Hg$_3$MgO$_4$ (P3m1, trigonal) / PBE / cell volume V: 133.4 Å³ / number of atoms in the cell: 8
CdMgO$_4$Zn$_2$ (Amm2, orthorhombic) / PBE / cell volume V: 224.4 Å³ / number of formula units Z: 2
Cu$_3$NiO$_9$P$_2$ (P2$_1$/c, monoclinic) / r2SCAN+U / cell volume V: 634.8 Å³ / number of formula units Z: 4
Cu$_2$O$_2$ScSe$_2$Y (P4mm, tetragonal) / PBEsol / cell volume V: 120.8 Å³ / number of formula units Z: 1
Pt3Cu3Al2 (R-3m) / PBE / cell volume V (hexagonal axes, 24 atoms): 355.4 Å³
gersdorffite (nickel arsenic sulfide) (P2$_1$3, cubic) / r2SCAN / cell volume V (Z = 4): 184.3 Å³ / volume per atom: 15.36 Å³
AgCoCuPt (Pmmm, orthorhombic) / PBE / cell volume V (4 atoms): 57.19 Å³
AgAuNi$_{10}$ (C2/m, monoclinic) / r2SCAN (remark: doubtful) / cell volume V (24 atoms): 281.3 Å³ / volume per atom: 11.72 Å³
Ca$_7$N$_2$Tl$_3$ (Cmmm, orthorhombic) / r2SCAN / cell volume V: 587.8 Å³ / number of formula units Z: 2
Cu$_4$S$_6$SiSn (Cm, monoclinic) / PET-OMat-S (machine-learned potential) / cell volume V: 459.1 Å³ / number of formula units Z: 2 / volume per atom: 19.13 Å³
N$_5$Ti$_2$V$_2$Zr (I4/mmm, tetragonal) / r2SCAN / cell volume V: 195.7 Å³ / number of formula units Z: 2 / volume per atom: 9.786 Å³
chalcopyrite zinc tin arsenide (I-42d, tetragonal) / HSE12s / cell volume V (Z = 4): 408.1 Å³
AuC$_4$CuRb$_2$ (Pmmm, orthorhombic) / LDA (remark: doubtful: it relaxed to a cell whose proportions differ from the given one's by over 8%) / cell volume V (Z = 1): 187.5 Å³
HgS$_8$Sn$_2$Tl$_4$Zn (P2, monoclinic) / HSE06 / cell volume V: 456.3 Å³ / number of formula units Z: 1
As$_7$O$_{12}$Sb (P1, triclinic) / SevenNet-0+D3(BJ) (machine-learned potential) / cell volume V: 313.7 Å³ / number of formula units Z: 1
Pd$_5$Sn$_3$ (Pbam, orthorhombic) / PBE / cell volume V (16 atoms): 282.6 Å³ / volume per atom: 17.66 Å³